First-principles data

[r2SCAN] La4BiAs2Te (space group Cmmm): cell volume = 522.3 Å³, number of atoms in the cell = 16
[LDA] In₂Ga₂As₃Sb (space group #156): cell volume (8 atoms) = 210.7 Å³
[r2SCAN] YHfPt₂ (space group #11): cell volume = 162.9 Å³, number of atoms in the cell = 8
[r²SCAN+U] K2NiF4-type K₂FeF₄: cell volume (Z = 2) = 224.0 Å³, volume per atom = 16.00 Å³
[r2SCAN] caesium silver bismuth chloride double perovskite: cell volume (40 atoms) = 1264 Å³
[optB88-vdW] Rb₄CsH₅ (space group #166): cell volume (hexagonal axes) = 775.1 Å³, number of formula units Z = 3, volume per atom = 25.84 Å³
[r2SCAN] CaAgZn₁₁ (space group #12): cell volume (Z = 2) = 409.2 Å³
[PBEsol] MnRh (space group #51) (remark: not the ground state; doubtful): cell volume = 47.75 Å³, number of atoms in the cell = 4
[PET-MAD-S 1.6 (machine-learned potential)] Li₂Pb (space group #225): cell volume (12 atoms) = 285.9 Å³
[PBEsol] CaPb (space group #123): cell volume (Z = 1) = 57.36 Å³
[HSE06+D3(BJ)] CdVO3 (space group P-1): cell volume (10 atoms) = 136.7 Å³, volume per atom = 13.67 Å³
[PET-OMat-S (machine-learned potential)] rock salt titanium(III) nitride (space group #225): cell volume (Z = 4) = 76.98 Å³
[r²SCAN+rVV10] PbHfCSn (space group #160): cell volume (hexagonal axes) = 554.7 Å³, number of formula units Z = 6
[r2SCAN] Ag₆Sn (space group #166): cell volume (hexagonal axes, Z = 3) = 382.6 Å³
[PET-OMat-S (machine-learned potential)] Nb₂ZnC (space group #194): cell volume = 118.8 Å³, number of atoms in the cell = 8, volume per atom = 14.86 Å³
[r2SCAN] K₄RuO₄ (space group #87): cell volume = 325.4 Å³, number of formula units Z = 2